Simulation summary

NiCu2Sn4 (C2/m) / r2SCAN / cell volume V (14 atoms) 264.9 Å³
PtZn3 (Pm-3m, No. 221) / r2SCAN / unit cell volume (4 atoms) 55.88 Å³ / volume per atom 13.97 Å³
Pd6PtBi (P4/mmm) / r2SCAN / volume of the conventional unit cell 128.1 Å³ / number of formula units Z 1
La2H5 (I41/amd, No. 141) / r2SCAN+rVV10 / unit cell volume 350.6 Å³ / number of atoms in the cell 28
LiNbO3-type zinc metatitanate / SOGGA / unit-cell volume (hexagonal axes) 304.9 Å³ / number of atoms in the cell 30 / volume per atom 10.16 Å³
TbRuSi (P4/nmm) / r2SCAN / unit-cell volume (6 atoms) 115.4 Å³
TlSe-type InGaSe2 (I4/mcm) / HSE06 / volume of the conventional unit cell (16 atoms) 419.9 Å³
ScGa2P2As (P-6m2, No. 187) / PBE+D3(BJ) / unit-cell volume (Z = 1) 145.5 Å³ / volume per atom 24.24 Å³